{"compound": "monoclinic Sr₆Co₂RuO₁₂", "space_group": "C2/m", "method": "r2SCAN+U", "cobalt electric field gradient (Vzz) [×10²¹ V/m²]": 11.5, "ηQ(Co)": 0.86, "absolute value of the nuclear quadrupole coupling constant of cobalt [MHz]": 117, "frequency of the uppermost Co NQR line [MHz]": 23.1, "ruthenium electric field gradient (Vzz) [×10²¹ V/m²]": -2.75, "ηQ(Ru)": 0.13}
{"compound": "orthorhombic Ca₃Ga₂P₄", "space_group": "Pnnm", "method": "HSE06", "electronic part of the relative permittivity (εel)": 8.34, "index of refraction": 2.89, "birefringence Δn": 0.141, "sub-bandgap reflectance": 0.236, "electronic contribution to the polarizability [Å³ per formula unit]": 33.7}
{"compound": "monoclinic B₄O₃N₂", "space_group": "Cm", "method": "r2SCAN+rVV10", "enthalpy of formation [eV atom⁻¹]": -2.01}
{"compound": "orthorhombic BaGaF₅", "space_group": "P2₁2₁2₁", "system": "Y_Ba", "method": "HSE06", "(−/+) CTL above the VBM [eV]": 7.03, "(−/+) CTL below the CBM [eV]": 1.51}